We ran DFT (r2SCAN) on hexagonal Sr₂Pt₃Zn (P6₃/mmc) and found that its states at Fermi level with spin-orbit coupling is 0.44 per eV per atom.
When tetragonal BaTa₂As₂ (I4/mmm) is calculated with DFT (r2SCAN), the states at the Fermi level is 0.42 per eV per atom.